First-principles data

[r²SCAN] C3Ta5Ti (space group C2/m, No. 12): unit-cell volume (Z = 4) = 498.2 Å³
[r²SCAN] Nd3O7Ta (space group Cmcm, No. 63): unit-cell volume (44 atoms) = 640.2 Å³
[r2SCAN+D3(BJ)-ATM] Cd5SSe4 (space group I-4m2, No. 119): unit-cell volume = 555.7 Å³, number of formula units Z = 2
[PET-OMAD-S (machine-learned potential)] BiLi2NbO6 (space group R-3, No. 148): unit-cell volume (hexagonal axes, 30 atoms) = 336.3 Å³
[GGA-PBEsol] BaCoGe (space group P4/nmm, No. 129): unit-cell volume (6 atoms) = 154.8 Å³
[HSE] BiSc(PO4)2 (space group I-4m2): unit-cell volume (Z = 2) = 284.6 Å³
[MACE-MPA-0 (machine-learned potential)] Mg2Hg2STe3 (space group Pmm2): unit-cell volume = 265.8 Å³, number of atoms in the cell = 8, volume per atom = 33.22 Å³
[r2SCAN+U] V2O3 (space group C2/c): unit-cell volume (Z = 4) = 202.8 Å³, volume per atom = 10.14 Å³
[r2SCAN+U] AcNiO6Rh (space group P312, No. 149): unit-cell volume (Z = 1) = 118.1 Å³
[PET-OMat-S (machine-learned potential)] AlN4Sc2Y (space group I-4m2, No. 119): unit-cell volume (16 atoms) = 189.1 Å³
[MACE-MPA-0 (machine-learned potential)] CoP2PtW2 (space group Pmn2_1, No. 31): unit-cell volume = 161.2 Å³, number of atoms in the cell = 12, volume per atom = 13.44 Å³
[RPBE] F2HfTe (space group P4/mmm, No. 123): unit-cell volume (4 atoms) = 99.10 Å³
[GFN1-xTB (tight binding)] HfSi4C5 (space group Cm): unit-cell volume = 243.4 Å³, number of formula units Z = 2
[r2SCAN+rVV10] As4S5 (space group P21/m): unit-cell volume = 454.5 Å³, number of atoms in the cell = 18
[r2SCAN+rVV10] C18H15Cl6NO5 (space group P1, No. 1): unit-cell volume (45 atoms) = 507.1 Å³
[BLYP] CaMg2 (space group P6_3/mmc, No. 194): unit-cell volume = 344.8 Å³, number of formula units Z = 4
[r²SCAN] Au4HfTi3 (space group Fmm2, No. 42): unit-cell volume = 560.1 Å³, number of formula units Z = 4
[r2SCAN+U] CdO12V6Zn2 (space group I-4, No. 82): unit-cell volume = 925.7 Å³, number of atoms in the cell = 84
[MEAM (force field)] MoPt2-type Pt2V: unit-cell volume = 86.30 Å³, number of atoms in the cell = 6, volume per atom = 14.38 Å³
[HSE] Ga2MgSrZn (space group I-4m2, No. 119): unit-cell volume = 224.9 Å³, number of formula units Z = 2, volume per atom = 22.49 Å³
[r²SCAN] ScRuIrGa (space group Pmmm): unit-cell volume = 59.40 Å³, number of atoms in the cell = 4, volume per atom = 14.85 Å³
[GGA-PBE] FeNi (space group R-3m, No. 166): unit-cell volume (hexagonal axes) = 67.94 Å³, number of formula units Z = 3, volume per atom = 11.32 Å³
[vdW-DF3-opt2] B2NP (space group Amm2, No. 38): unit-cell volume (8 atoms) = 97.63 Å³
[B3LYP] monoclinic zinc diarsenide: unit-cell volume (24 atoms) = 596.4 Å³, volume per atom = 24.85 Å³